CsSbF6 [R-3, #148]
functional: r²SCAN
volume of the conventional unit cell (hexagonal axes, Z = 3): 440.8 Å³

calcium tin nitride CaSnN2 [Fdd2, #43]
functional: r2SCAN+rVV10
conventional cell volume (Z = 8): 466.2 Å³